DFT results

Compound  Space group  Case  Theory  Remark  Result
HfPt2Ag intermetallic  I4/mmm  -  r2SCAN  -  ratio of absorption cross-section to particle volume for a small sphere suspended in water at wavelengths of 400 to 700 nm 11 μm²/μm³; ratio of absorption cross-section to particle volume for a small sphere suspended in water at wavelengths of 700 to 1350 nm 4.6 μm²/μm³
La2NiIr3Sb4 (lanthanum nickel iridium antimonide)  P-4m2  -  r2SCAN  -  CIELAB lightness L* 70; CIELAB a* (+ red, − green) -1; colour coordinate b* 2; CIELAB chroma C* 2
ScFe6Ge4 (scandium iron germanide)  R-3m  (10-11)-oriented surface, half a plane of Sc termination above FeGe  r2SCAN  -  E_surf 1.51 J/m²
RuB2  Pmmn  -  r2SCAN  -  Ru-projected mean phonon frequency 222 cm^-1; B-projected mean phonon frequency 601 cm^-1
MgTi4N4 (magnesium titanium nitride)  I4/m  spin-orbit: if heavy  phonons alone in r2SCAN, at 300 K  -  resistivity due to phonon scattering at 300 K, calculated with the r2SCAN functional and any correction for spin-orbit interaction 20.21 μΩ cm; conduction-electron mean free path at 300 K calculated with r2SCAN plus any correction for spin-orbit interaction 7.2 nm
Au3NbTe4  P-43m  -3% biaxial strain in the (110) plane  TM  -  strain energy per atom 10.99 meV atom⁻¹; average in-plane stress (tensile positive) -2.015 GPa
MgHfTi intermetallic  Cmcm  -  r2SCAN  -  minimum Ti–Ti interatomic distance 2.64 Å; shortest Hf–Ti distance 2.92 Å; shortest Mg–Ti distance 2.99 Å
MnScF7 (manganese scandium fluoride)  P21  -  r2SCAN+U  -  paramagnetic Curie–Weiss temperature -3.3 K
ScZr4Ti intermetallic  C2/c  -  r2SCAN  -  plasma frequency 2.29 eV; √⟨v_F²⟩ 2.06 ×10⁵ m/s; product of electrical resistivity ρ and carrier mean free path λ 20.6 ×10⁻¹⁶ Ω m²; smallest intraband plasma frequency 1.54 eV; maximum Drude plasma frequency 2.96 eV; ρ × λ (best axis) 13.1 ×10⁻¹⁶ Ω m²
luberoite (Pt5Se4)  -  at 300 kelvin  r2SCAN  -  upper cut-off frequency enclosing 50% of the integrated spectral thermal conductivity κ(ω) for 100 nm grains 60 cm^-1; upper cut-off frequency enclosing 90% of the integrated spectral thermal conductivity κ(ω) for 100 nm grains 119 cm^-1
Sr3Au4Ga4 intermetallic  Immm  -  r2SCAN  -  ε2^inter(3 eV) 4.5; ε2^inter(5 eV) 5.6
La2Rh4PtB4 (lanthanum rhodium platinum boride)  Fmmm  -  r2SCAN  -  DOS at the Fermi level 0.42 per eV per atom
ordered Si0.25Ge0.75  I-42d  -  TM  doubtful: it includes the strain energy of another functional's geometry  formation energy 0.01 eV per atom
SrCaCu2F8 (strontium calcium copper fluoride)  I-4  -  r2SCAN+U  -  electric field gradient Vzz at Sr 1.10 ×10²¹ V/m²; Sr-site field-gradient asymmetry parameter 0.00; absolute value of eQV_zz/h at the strontium nucleus 8.11 MHz; position of the highest-frequency peak in the strontium NQR spectrum 1.35 MHz; electric field gradient Vzz at Ca 0.36 ×10²¹ V/m²; Ca-site field-gradient asymmetry parameter 0.00
delafossite silver aluminium oxide  R-3m  (0001)-plane biaxial strain: +1.6%  PBEsol  -  lowest zone-centre optic mode frequency (negative when imaginary) 101.1 cm^-1; average κL at 300 K 35.06 W m⁻¹ K⁻¹; κ_lat ⊥ c at 300 K 34.20 W m⁻¹ K⁻¹; lattice contribution to the c-axis thermal conductivity at 300 K 36.79 W m⁻¹ K⁻¹; orientation-averaged phonon thermal conductivity at 300 K for isotopically pure material 35.42 W m⁻¹ K⁻¹
Y2CoIr3Ga4 intermetallic  P-4m2  -  r2SCAN  -  calculated band-gap energy (incl. SOC) 0.00 eV